{"formula": "CsCrS2O8", "sg": "P-3", "xc": "HSE06", "remark": "doubtful", "average electron effective mass [m_e]": 6.56}